{"compound": "D024 TiPd3", "space_group": "P63/mmc", "method": "r²SCANh", "volume of the conventional unit cell [Å³]": 234.2, "number of atoms in the cell": 16}
{"compound": "In3BAs2Sb2", "space_group": "Cm", "method": "MACE-MPA-0+D3(BJ) (machine-learned potential)", "volume of the unit cell (Z = 2) [Å³]": 433.6}
{"compound": "cesium titanium fluoride (Cs2TiF6)", "space_group": "P-3m1, No. 164", "method": "GGA-PBE", "unit-cell volume (9 atoms) [Å³]": 179.7, "volume per atom [Å³]": 19.97}
{"compound": "CsPbBr3", "space_group": "Cmcm", "method": "HSE", "volume of the conventional unit cell [Å³]": 797.3, "number of formula units Z": 4, "volume per atom [Å³]": 39.87}
{"compound": "Si5C4Ge", "space_group": "R3m, No. 160", "method": "LDA", "remark": "doubtful: this method may have relaxed the cell to another structure than the given one", "cell volume (hexagonal axes) [Å³]": 362.0, "number of formula units Z": 3, "volume per atom [Å³]": 12.07}
{"compound": "Ba2ZrSnO6", "space_group": "Fm-3m", "method": "WC", "cell volume V [Å³]": 578.3, "number of atoms in the cell": 40}
{"compound": "LaIr2Al2B", "space_group": "P4/mmm", "method": "LDA", "unit cell volume (Z = 1) [Å³]": 97.45}
{"compound": "Hg3STe2", "space_group": "Cc, No. 9", "method": "LDA", "unit cell volume (24 atoms) [Å³]": 733.0}
{"compound": "Y4Te3Se5", "space_group": "Fmm2", "method": "r²SCAN+SOC", "unit cell volume [Å³]": 1220, "number of formula units Z": 4}
{"compound": "Ti-Co-Al compound TiCoAl2", "space_group": "P4/mmm, No. 123", "method": "LDA", "unit-cell volume [Å³]": 52.81, "number of formula units Z": 1, "volume per atom [Å³]": 13.20}
{"compound": "Li-Y-Cu compound LiYCu4", "space_group": "F-43m, No. 216", "method": "MS-PBEl", "unit cell volume (Z = 4) [Å³]": 358.0}
{"compound": "PrPdBi", "space_group": "F-43m", "method": "r²SCAN", "unit cell volume (12 atoms) [Å³]": 322.2}
{"compound": "Er-Fe-Ga compound Er4FeGa12", "space_group": "Im-3m, No. 229", "method": "GGA-PBE", "unit cell volume [Å³]": 625.6, "number of atoms in the cell": 34}
{"compound": "P2Se3", "space_group": "P21/c, No. 14", "method": "r²SCAN+rVV10", "unit cell volume [Å³]": 505.4, "number of atoms in the cell": 20, "volume per atom [Å³]": 25.27}
{"compound": "Ti-W-Al compound TiWAl10", "space_group": "P312, No. 149", "method": "GGA-PBEsol", "remark": "doubtful", "unit cell volume [Å³]": 186.3, "number of formula units Z": 1}
{"compound": "cubic GeTe", "space_group": "Fm-3m, No. 225", "method": "SevenNet-l3i5 (machine-learned potential)", "unit-cell volume [Å³]": 217.3, "number of formula units Z": 4}
{"compound": "epsilon-Ti2N", "space_group": "P42/mnm, No. 136", "method": "r²SCAN", "unit cell volume (Z = 2) [Å³]": 73.62}
{"compound": "Sc2B3N5", "space_group": "Fmm2, No. 42", "method": "rev-vdW-DF2", "unit cell volume [Å³]": 415.8, "number of atoms in the cell": 40}
{"compound": "lithium niobium sulfide (LiNbS2)", "space_group": "P-6m2, No. 187", "method": "MS2", "conventional cell volume [Å³]": 64.70, "number of atoms in the cell": 4, "volume per atom [Å³]": 16.18}
{"compound": "Sc-Ru-Pd-Zn compound ScRuPdZn", "space_group": "Pmmm, No. 47", "method": "r²SCAN", "unit cell volume [Å³]": 60.04, "number of formula units Z": 1, "volume per atom [Å³]": 15.01}
{"compound": "Sr-Ru-Cu-Zn compound Sr2RuCuZn6", "space_group": "C2/m, No. 12", "method": "r²SCAN", "conventional cell volume (Z = 2) [Å³]": 410.5}
{"compound": "Zn2SiO4", "space_group": "R-3", "method": "r²SCAN", "volume of the unit cell (hexagonal axes, 126 atoms) [Å³]": 1564, "volume per atom [Å³]": 12.41}
{"compound": "Zn16Sn16O47S", "space_group": "P1, No. 1", "method": "r²SCANh", "cell volume V (Z = 1) [Å³]": 904.0}
{"compound": "NaLiCO3", "space_group": "C2/m, No. 12", "method": "GGA-PBEsol", "unit cell volume (24 atoms) [Å³]": 258.4, "volume per atom [Å³]": 10.77}
{"compound": "Nb3As", "space_group": "Pm-3n", "method": "PET-OMat-S (machine-learned potential)", "cell volume [Å³]": 138.5, "number of formula units Z": 2, "volume per atom [Å³]": 17.31}
{"compound": "indium aluminum phosphide (In2Al3P5)", "space_group": "Cmc21, No. 36", "method": "r²SCAN", "unit cell volume (40 atoms) [Å³]": 898.0}
{"compound": "GaAl3Sb2As2", "space_group": "Amm2, No. 38", "method": "GGA-PBEsol", "cell volume V (16 atoms) [Å³]": 414.4}
{"compound": "Ta-Co compound Ta4Co3", "space_group": "P6/mmm, No. 191", "method": "PET-OMat-S (machine-learned potential)", "conventional cell volume (7 atoms) [Å³]": 102.8}
{"compound": "Ga5BP6", "space_group": "Cm, No. 8", "method": "r²SCAN", "unit-cell volume (24 atoms) [Å³]": 446.2, "volume per atom [Å³]": 18.59}
{"compound": "TiGeSi", "space_group": "Fdd2, No. 43", "method": "r²SCAN", "cell volume [Å³]": 357.2, "number of atoms in the cell": 24}
{"compound": "MgPtGa2", "space_group": "Fm-3m", "method": "r²SCAN", "unit cell volume [Å³]": 251.4, "number of atoms in the cell": 16}
{"compound": "Cu3Au-type ScPt3", "method": "r²SCAN", "volume of the unit cell (4 atoms) [Å³]": 62.96}